formula  symmetry  case  functional  result
Ni2TiIn  Fm-3m  -  BLYP  spin moment of Ni 0.00 μB; spin moment of Ti 0.00 μB
CaY2S4  Pnma  nitrogen dopant on a sulfur site, Wyckoff 4c, x = 0.47, y = 0.25, z = 0.12, in the chemical potential limit that most favors the defect  r2SCAN with HSE06 band edges  formation energy with Fermi level at valence band top (charge +2) 1.92 eV; formation energy with Fermi level at valence band top (charge 0) 2.33 eV; formation energy with Fermi level at valence band top (charge -1) 2.88 eV